Ra$_{2}$CaMoO$_{6}$ (space group Fm$\bar{3}$m, no. 225) by r2SCAN -> unit-cell volume 611.6 Å³, number of formula units Z 4
BeScAlSe$_{4}$ (space group I$\bar{4}$, no. 82) by BEEF-vdW -> unit-cell volume (14 atoms) 354.4 Å³
Co$_{3}$RuBe$_{16}$Al$_{3}$Si (space group R3m, no. 160) by r2SCAN -> unit-cell volume (hexagonal axes) 631.4 Å³, number of formula units Z 3
CuInHfTiO6 (space group R3) by PBE -> unit-cell volume (hexagonal axes, Z = 3) 363.9 Å³